{"formula": "B₃ReU", "sg": "P6₃/mmc", "xc": "r2SCAN", "remark": "the magnetic order is undecided", "total spin moment [μB/formula unit]": 0.00}
{"formula": "Li3CoO4", "sg": "Cmmm", "xc": "r2SCAN", "remark": "not the ground state", "total spin moment [μB/formula unit]": 2.0}
{"formula": "Heusler Mn2VGa", "sg": "Fm-3m", "xc": "revTPSS", "total spin moment [μB/formula unit]": 1.98}
{"formula": "Bi₂F₄Te", "sg": "R3̄m", "xc": "r2SCAN", "total spin moment [μB/formula unit]": 0.00}
{"formula": "aluminum arsenate", "sg": "I4̄", "xc": "r2SCAN", "total spin moment [μB/formula unit]": 0.00}
{"formula": "MgSb₂Te₄", "sg": "R3̄m", "xc": "rev-vdW-DF2", "total spin moment [μB/formula unit]": 0.00}
{"formula": "MnNi9In2", "sg": "P4/mmm", "xc": "r2SCAN", "total spin moment [μB/formula unit]": 7.43}
{"formula": "Sr2La2Bi3", "sg": "R-3m", "xc": "r²SCAN+rVV10", "remark": "the magnetic order is undecided", "total spin moment [μB/formula unit]": 1.00}
{"formula": "AcIPt", "sg": "P3̄m1", "xc": "r2SCAN", "total spin moment [μB/formula unit]": 0.00}
{"formula": "Fe₃Sb₈Zn", "sg": "P2/m", "xc": "r2SCAN", "total spin moment [μB/formula unit]": 0.71}
{"formula": "AgAl₃Ti₂", "sg": "P6₃/mmc", "xc": "PBEsol", "remark": "another spin order may be lower", "total spin moment [μB/formula unit]": 0.83}
{"formula": "B₃Co₁₀Fe", "sg": "Fm3̄m", "xc": "r2SCAN", "total spin moment [μB/formula unit]": 17.42}
{"formula": "BaSc6Ge2N4", "sg": "P4/mmm", "xc": "r2SCAN", "total spin moment [μB/formula unit]": 0.00}
{"formula": "NSn₃Zr₅", "sg": "P6₃/mcm", "xc": "PBE", "total spin moment [μB/formula unit]": 0.00}
{"formula": "Ba₃Br₅F", "sg": "Amm2", "xc": "r²SCAN+rVV10", "total spin moment [μB/formula unit]": 0.00}
{"formula": "Si2Se", "sg": "Pmmn", "xc": "optB86b-vdW", "total spin moment [μB/formula unit]": 0.00}
{"formula": "SrY3GaS3", "sg": "Pm-3m", "xc": "r2SCAN", "total spin moment [μB/formula unit]": 0.00}
{"formula": "Al₂Co₇La₃", "sg": "R3̄m", "xc": "r2SCAN", "total spin moment [μB/formula unit]": 0.00}
{"formula": "C₂V₂W", "sg": "Cmcm", "xc": "r2SCAN", "total spin moment [μB/formula unit]": 0.00}
{"formula": "Co₂In₃Mn", "sg": "P4/mmm", "xc": "r2SCAN", "remark": "another spin order may be lower", "total spin moment [μB/formula unit]": 5.46}
{"formula": "Fe₂O₆Sb", "sg": "P4₂nm", "xc": "r2SCAN", "total spin moment [μB/formula unit]": 0.00}
{"formula": "CoMo₃", "sg": "Pm3̄n", "xc": "HSE06", "remark": "doubtful", "total spin moment [μB/formula unit]": 2.83}
{"formula": "O₉Ti₃Y₂", "sg": "Pnma", "xc": "r2SCAN", "total spin moment [μB/formula unit]": 0.00}
{"formula": "Al₂As₄BeGe₂", "sg": "C2", "xc": "r²SCAN+rVV10", "total spin moment [μB/formula unit]": 0.00}
{"formula": "orthorhombic palladium diselenide", "sg": "Pbca", "xc": "r²SCAN+rVV10", "total spin moment [μB/formula unit]": 0.00}
{"formula": "As₂S₃Sc₄", "sg": "P1̄", "xc": "r²SCAN+rVV10", "total spin moment [μB/formula unit]": 0.00}
{"formula": "O₄Sr₂Zr", "sg": "Pbca", "xc": "r²SCAN0", "total spin moment [μB/formula unit]": 0.00}
{"formula": "calcium sulfate", "sg": "P2₁3", "xc": "r2SCAN", "total spin moment [μB/formula unit]": 0.00}
{"formula": "CoCr₂GeO₆", "sg": "R3", "xc": "r²SCAN+U", "total spin moment [μB/formula unit]": 3.0}
{"formula": "As₂BaPrRu₄Si₂", "sg": "P4/mmm", "xc": "r2SCAN", "remark": "4f moments left out", "total spin moment [μB/formula unit]": 0.00}
{"formula": "AlC₂NaO₆", "sg": "R3", "xc": "r2SCAN", "total spin moment [μB/formula unit]": 0.00}
{"formula": "FeGaMn₂", "sg": "P4/mmm", "xc": "PBEsol", "remark": "other calculations of this phase find no net moment", "total spin moment [μB/formula unit]": 5.56}